Computed values

Calculations on V$_{4}$Fe$_{5}$O$_{15}$ [C2/c, No. 15] with r2SCAN+U yield a net magnetic moment μ of 0.0 μ_B/atom.
Calculations on FeAs$_{3}$O$_{7}$ [C222$_{1}$, No. 20] with PBEsol (remark: not the ground state) yield a net magnetic moment μ of 0.2 μ_B/atom.
With AM05, we obtain for orthorhombic Hf2MnVPt4 [Cmmm, no. 65] (keeping the Mo2MnVPt4 lattice) a net magnetic moment μ of 0.3 μ_B/atom.
With rev-vdW-DF2, we obtain for Fe$_{2}$S$_{2}$ClI [Pmm2, No. 25] a net magnetic moment μ of 0.3 μ_B/atom.
Calculations on K2GeAs2 [Ibam] with HSE06 yield a net magnetic moment μ of 0.0 μ_B/atom.
Calculations on hcp nickel [P6$_{3}$/mmc, No. 194] with LDA yield a net magnetic moment μ of 0.6 μ_B/atom. As measured, Ni (Fm-3m) has a saturation moment per atom of 0.6 μB (bulk value).
Calculations on BaMn(SeO4)2 [R-3] with r2SCAN+U yield a net magnetic moment μ of 0.4 μ_B/atom.
With r2SCAN, we obtain for Ba$_{2}$YB$_{2}$O$_{6}$Cl [P2$_{1}$/m, No. 11] a net magnetic moment μ of 0.0 μ_B/atom.
Calculations on EuPt4Ge12 [Im-3] with r2SCAN yield a net magnetic moment μ of 0.0 μ_B/atom.
Calculations on GaCoV$_{2}$ [P4/mmm, No. 123] with r2SCAN yield a net magnetic moment μ of 0.0 μ_B/atom.
Calculations on Ga$_{2}$Sc [Cmmm, No. 65] with r2SCAN yield a net magnetic moment μ of 0.0 μ_B/atom.
With LDA, we obtain for CoMgCl$_{3}$I [P1, No. 1] a net magnetic moment μ of 0.5 μ_B/atom.
Calculations on Ti$_{2}$GeMoP$_{6}$O$_{24}$ [R3, No. 146] with r2SCAN+U+rVV10 yield a net magnetic moment μ of 0.0 μ_B/atom.
Calculations on ZrRu2 [Fd-3m] with r2SCAN yield a net magnetic moment μ of 0.0 μ_B/atom.
With r2SCAN+U, we obtain for Ni$_{2}$MgK$_{3}$F$_{9}$ [P$\bar{3}$m1, No. 164] a net magnetic moment μ of 0.0 μ_B/atom.
Calculations on FeNb$_{2}$Si$_{2}$ [C2/m, No. 12] with r2SCAN yield a net magnetic moment μ of 0.0 μ_B/atom.